{"formula": "Mg2SbSc", "sg": "No. 123", "xc": "DFT-r2SCAN", "reflectance at 450 nm [%]": 45, "reflectance at 550 nm [%]": 47, "reflectance at 633 nm [%]": 42, "reflectance at 650 nm [%]": 42}
{"formula": "Hf4NO", "sg": "No. 14", "xc": "DFT-r2SCAN", "reflectance at 450 nm [%]": 41, "reflectance at 550 nm [%]": 43, "reflectance at 633 nm [%]": 45, "reflectance at 650 nm [%]": 46}
{"formula": "Pd4TiZn3", "sg": "No. 51", "xc": "DFT-r2SCAN", "reflectance at 450 nm [%]": 54, "reflectance at 550 nm [%]": 57, "reflectance at 633 nm [%]": 55, "reflectance at 650 nm [%]": 54}
{"formula": "Ti2InC", "sg": "R3m", "xc": "DFT-r2SCAN", "reflectance at 450 nm [%]": 46, "reflectance at 550 nm [%]": 47, "reflectance at 633 nm [%]": 48, "reflectance at 650 nm [%]": 48}
{"formula": "Al2Ca3Sn2", "sg": "No. 71", "xc": "DFT-r2SCAN", "reflectance at 450 nm [%]": 47, "reflectance at 550 nm [%]": 48, "reflectance at 633 nm [%]": 47, "reflectance at 650 nm [%]": 46}
{"formula": "Be12V", "sg": "No. 139", "xc": "DFT-r2SCAN", "reflectance at 450 nm [%]": 48, "reflectance at 550 nm [%]": 45, "reflectance at 633 nm [%]": 49, "reflectance at 650 nm [%]": 50}
{"formula": "La2MgNi4Sb3", "sg": "No. 115", "xc": "DFT-r2SCAN", "reflectance at 450 nm [%]": 39, "reflectance at 550 nm [%]": 47, "reflectance at 633 nm [%]": 45, "reflectance at 650 nm [%]": 44}
{"formula": "TiMo2Te6", "sg": "C2/m", "xc": "r2SCAN+rVV10", "reflectance at 450 nm [%]": 43, "reflectance at 550 nm [%]": 40, "reflectance at 633 nm [%]": 38, "reflectance at 650 nm [%]": 37}
{"formula": "CoBe12", "sg": "I4/mmm", "xc": "DFT-r2SCAN", "reflectance at 450 nm [%]": 50, "reflectance at 550 nm [%]": 47, "reflectance at 633 nm [%]": 50, "reflectance at 650 nm [%]": 51}
{"formula": "AcPdPt2Ga2", "sg": "P-3m1", "xc": "DFT-r2SCAN", "reflectance at 450 nm [%]": 52, "reflectance at 550 nm [%]": 58, "reflectance at 633 nm [%]": 58, "reflectance at 650 nm [%]": 60}
{"formula": "AgBa2Rh", "sg": "No. 160", "xc": "r2SCAN+rVV10", "reflectance at 450 nm [%]": 49, "reflectance at 550 nm [%]": 45, "reflectance at 633 nm [%]": 42, "reflectance at 650 nm [%]": 41}
{"formula": "CHf3Pd", "sg": "No. 63", "xc": "DFT-r2SCAN", "reflectance at 450 nm [%]": 44, "reflectance at 550 nm [%]": 53, "reflectance at 633 nm [%]": 56, "reflectance at 650 nm [%]": 56}
{"formula": "Bi2LaSn2", "sg": "No. 63", "xc": "r2SCAN+rVV10", "reflectance at 450 nm [%]": 68, "reflectance at 550 nm [%]": 69, "reflectance at 633 nm [%]": 73, "reflectance at 650 nm [%]": 73}
{"formula": "Bi4In15Mg", "sg": "No. 123", "xc": "r2SCAN+rVV10", "reflectance at 450 nm [%]": 80, "reflectance at 550 nm [%]": 81, "reflectance at 633 nm [%]": 82, "reflectance at 650 nm [%]": 82}
{"formula": "Ag3Sr4Zn", "sg": "No. 25", "xc": "DFT-r2SCAN", "reflectance at 450 nm [%]": 58, "reflectance at 550 nm [%]": 65, "reflectance at 633 nm [%]": 64, "reflectance at 650 nm [%]": 64}
{"formula": "D022 NbPd3", "xc": "DFT-r2SCAN", "reflectance at 450 nm [%]": 64, "reflectance at 550 nm [%]": 54, "reflectance at 633 nm [%]": 56, "reflectance at 650 nm [%]": 56}
{"formula": "HoAl2", "sg": "Fd-3m", "xc": "DFT-r2SCAN", "reflectance at 450 nm [%]": 58, "reflectance at 550 nm [%]": 66, "reflectance at 633 nm [%]": 62, "reflectance at 650 nm [%]": 61}
{"formula": "Ge2Pd8S", "sg": "No. 12", "xc": "DFT-r2SCAN", "reflectance at 450 nm [%]": 49, "reflectance at 550 nm [%]": 52, "reflectance at 633 nm [%]": 54, "reflectance at 650 nm [%]": 54}
{"formula": "HfIr6Y5", "sg": "No. 65", "xc": "DFT-r2SCAN", "reflectance at 450 nm [%]": 33, "reflectance at 550 nm [%]": 47, "reflectance at 633 nm [%]": 61, "reflectance at 650 nm [%]": 62}
{"formula": "ZrSi", "sg": "Pnma", "xc": "DFT-r2SCAN", "reflectance at 450 nm [%]": 45, "reflectance at 550 nm [%]": 48, "reflectance at 633 nm [%]": 52, "reflectance at 650 nm [%]": 52}
{"formula": "Ag2Au9Pt", "sg": "No. 123", "xc": "DFT-r2SCAN", "reflectance at 450 nm [%]": 50, "reflectance at 550 nm [%]": 59, "reflectance at 633 nm [%]": 70, "reflectance at 650 nm [%]": 72}
{"formula": "AgAu6Ga", "sg": "No. 123", "xc": "DFT-r2SCAN", "reflectance at 450 nm [%]": 52, "reflectance at 550 nm [%]": 51, "reflectance at 633 nm [%]": 78, "reflectance at 650 nm [%]": 81}
{"formula": "AgAl2", "sg": "No. 156", "xc": "DFT-r2SCAN", "reflectance at 450 nm [%]": 77, "reflectance at 550 nm [%]": 78, "reflectance at 633 nm [%]": 80, "reflectance at 650 nm [%]": 80}
{"formula": "Au3Ba2GaGe4", "sg": "No. 115", "xc": "DFT-r2SCAN", "reflectance at 450 nm [%]": 48, "reflectance at 550 nm [%]": 52, "reflectance at 633 nm [%]": 53, "reflectance at 650 nm [%]": 54}